Simulation summary

## WMoBSi (P3m1)
DFT (PBEsol) results
resistivity times mean free path, ρλ (in the basal plane): 9.740 10⁻¹⁶ Ω m²
resistivity times mean free path, ρλ (along c): 8.115 10⁻¹⁶ Ω m²

## γ-TiAl (P4/mmm), at 8 GPa
r2SCAN meta-GGA results
resistivity times mean free path, ρλ (in the basal plane): 8.117 10⁻¹⁶ Ω m²
resistivity times mean free path, ρλ (along c): 10.22 10⁻¹⁶ Ω m²

## bcc Rb, -0.8% biaxial strain in the (001) plane
r2SCAN meta-GGA results
resistivity times mean free path, ρλ (in the basal plane): 26.55 10⁻¹⁶ Ω m²
resistivity times mean free path, ρλ (along c): 26.56 10⁻¹⁶ Ω m²

## AlB2-type LuB₂
r2SCAN meta-GGA results
resistivity times mean free path, ρλ (in the basal plane): 10.38 10⁻¹⁶ Ω m²
resistivity times mean free path, ρλ (along c): 12.46 10⁻¹⁶ Ω m²

## alpha-Pt₂Si
r2SCAN meta-GGA results
resistivity times mean free path, ρλ (in the basal plane): 17.14 10⁻¹⁶ Ω m²
resistivity times mean free path, ρλ (along c): 6.291 10⁻¹⁶ Ω m²

## LiAg (P-6m2)
r2SCAN meta-GGA results
resistivity times mean free path, ρλ (in the basal plane): 8.732 10⁻¹⁶ Ω m²
resistivity times mean free path, ρλ (along c): 10.80 10⁻¹⁶ Ω m²

## Pt (Fm-3m), -1.5% biaxial strain in the (001) plane
r2SCAN meta-GGA results
resistivity times mean free path, ρλ (in the basal plane): 3.592 10⁻¹⁶ Ω m²
resistivity times mean free path, ρλ (along c): 3.650 10⁻¹⁶ Ω m²
energy relative to the unstrained cell: 3.790 meV/atom
mean in-plane stress, positive in tension: -3.575 GPa

## β-LiAl (Fd-3m), -2% biaxial strain in the (001) plane
DFT (PBE) results
resistivity times mean free path, ρλ (in the basal plane): 35.30 10⁻¹⁶ Ω m²
resistivity times mean free path, ρλ (along c): 26.59 10⁻¹⁶ Ω m²
energy relative to the unstrained cell: 2.547 meV/atom
mean in-plane stress, positive in tension: -1.488 GPa